Simulation summary

PBEsol, quasi-harmonic to first order, at constant pressure run on K2NiF4-type AlNdCaO4 (space group #107) finished: molar heat capacity Cp at 300 K using the PBEsol functional = 139.3 J/(mol K)
GGA-PBEsol run on cotunnite-type BaBr2 finished: min. optical phonon freq. at Γ (imag. as negative) = 27.76 cm-1, average linear thermal expansion coefficient at 300 K = 27.72 ppm/K, mode-averaged Grüneisen parameter at T = 300 K = 1.883, constant-pressure heat capacity at 300 K = 77.10 J/(mol K), entropy at 298.15 K = 148.89 J/(mol K); vs lab value: heat capacity 77 J/(mol K) (298 K), standard entropy 146 J/(mol K) (298 K)